Calculated properties

thorium nitride fluoride (ThNF) (space group R-3m) / PET-MAD-S 1.6 (machine-learned potential) / volume of the conventional unit cell (hexagonal axes, Z = 6): 286.6 Å³
Si$_3$As$_4$ (space group Fd-3m) / HSE06 / volume of the conventional unit cell (56 atoms): 1098 Å³
LaRu2Sn2B (space group P4/mmm) / r2SCAN / volume of the conventional unit cell (Z = 1): 112.6 Å³
Rb$_2$KRhCl$_6$ (space group P-3m1) / PBEsol / volume of the conventional unit cell (Z = 1): 320.2 Å³ / volume per atom: 32.02 Å³
Cs3Am2Cl8 (space group P-1) / r²SCAN+rVV10 / volume of the conventional unit cell: 454.9 Å³ / number of atoms in the cell: 13
lithium perchlorate (LiClO$_4$) (space group I-4) / HSE06 / volume of the conventional unit cell (Z = 2): 194.3 Å³ / volume per atom: 16.19 Å³
Be$_2$Mg$_2$STe$_3$ (space group P-4m2) / MACE-MPA-0+D3(BJ) (machine-learned potential) / volume of the conventional unit cell: 196.2 Å³ / number of formula units Z: 1
CaMgF4 (space group P4/mmm) / r2SCAN / volume of the conventional unit cell (Z = 1): 70.02 Å³
Mg4As2O (space group I4/mmm) / r²SCAN+rVV10 / volume of the conventional unit cell (Z = 2): 228.6 Å³ / volume per atom: 16.33 Å³
divanadium pentoxide (V$_2$O$_5$) (space group P2$_1$/c) / r²SCAN+rVV10 / volume of the conventional unit cell (14 atoms): 155.1 Å³
Sc$_2$Ti$_3$O$_9$ (space group Cmcm) / r2SCAN / volume of the conventional unit cell: 676.5 Å³ / number of formula units Z: 4
GaZr$_4$N$_3$ (space group P6$_3$/mmc) / r2SCAN / volume of the conventional unit cell: 225.1 Å³ / number of formula units Z: 2
NiHfF$_6$ (space group Fm-3m) / PET-OMat-S (machine-learned potential) / volume of the conventional unit cell (Z = 4): 519.6 Å³
ZrGaAl$_2$ (space group I4/mmm) / HSE06 / volume of the conventional unit cell (Z = 2): 139.8 Å³
CsFeNb$_2$O$_7$ (space group Pmc2$_1$) / PBE+U / volume of the conventional unit cell (Z = 2): 317.7 Å³ / volume per atom: 14.44 Å³
LaAg$_2$MnCl$_8$ (space group P-1) / r²SCAN+U+rVV10 / volume of the conventional unit cell: 295.3 Å³ / number of atoms in the cell: 12 / volume per atom: 24.61 Å³
CaPdZn (space group Imma) / r2SCAN / volume of the conventional unit cell (12 atoms): 226.1 Å³ / volume per atom: 18.84 Å³
SnGe (space group P-6m2) / GFN1-xTB (tight binding) / volume of the conventional unit cell: 113.4 Å³ / number of formula units Z: 2
In$_{17}$Al$_{15}$O$_{48}$ (space group P-1) / r2SCAN / volume of the conventional unit cell: 796.8 Å³ / number of formula units Z: 1
TbInF$_4$ (space group P3m1) / r2SCAN / volume of the conventional unit cell (6 atoms): 101.4 Å³
BaCdS2O8 (space group R-3) / r2SCAN / volume of the conventional unit cell (hexagonal axes, Z = 3): 488.1 Å³
ordered InP$_{0.5}$Sb$_{0.5}$ (space group R3m) / PBEsol / volume of the conventional unit cell (hexagonal axes, 12 atoms): 364.2 Å³ / volume per atom: 30.35 Å³
ordered In$_{1.5}$Ga$_{0.5}$NAs (space group Cm) / LDA / volume of the conventional unit cell (16 atoms): 309.5 Å³ / volume per atom: 19.35 Å³
KIrS$_2$ (space group P6$_3$/mmc) / PET-OMAD-S (machine-learned potential) / volume of the conventional unit cell (8 atoms): 155.5 Å³
Sn$_3$As$_2$Se$_3$Te$_3$ (space group C2/m) / PBEsol / volume of the conventional unit cell: 585.9 Å³ / number of formula units Z: 2 / volume per atom: 26.63 Å³
MgWPd6 (space group P4/mmm) / EAM (force field) / volume of the conventional unit cell (8 atoms): 128.6 Å³
Ga$_4$AlN$_2$As$_3$ (space group R3m) / r2SCAN / volume of the conventional unit cell (hexagonal axes, 30 atoms): 531.7 Å³
Cs$_2$ReI$_6$ (space group Fm-3m) / r²SCAN+rVV10 / volume of the conventional unit cell: 1480 Å³ / number of atoms in the cell: 36 / volume per atom: 41.12 Å³
Li$_2$LaSbO$_4$ (space group Imma) / PBEsol / volume of the conventional unit cell (32 atoms): 435.2 Å³ / volume per atom: 13.60 Å³
HfFeZn$_4$ (space group F-43m) / PBEsol / volume of the conventional unit cell (24 atoms): 329.3 Å³
Cd$_2$GeS$_4$ (space group Fd-3m) / r2SCAN / volume of the conventional unit cell (Z = 8): 1205 Å³
ZrNi$_9$Zn$_2$ (space group P4/mmm) / r2SCAN / volume of the conventional unit cell: 139.6 Å³ / number of atoms in the cell: 12